BeIn2Te4 in I-4, (103) surface plane by r2SCAN → surface formation energy 0.41 J/m^2
double perovskite Ba2LuRuO6 by r2SCAN → energy above hull (E_hull) 0.0 meV/atom, cohesive energy 5.94 eV/atom, calculated density 7.56 g/cm³
Y2HfTaN4 in P2/m by r2SCAN → light transmittance τv of a 10 nm layer 67 %, width of the photon-energy range with hyperbolic dispersion 0.00 eV, average imaginary part of the interband relative permittivity (800–2500 nm) 30
K2CdSiTe4, (100) film, approximately 13 Å thick, indexed in the ordered unit cell, with Se on the outermost Te sites by HSE06 → electron affinity χ 3.40 eV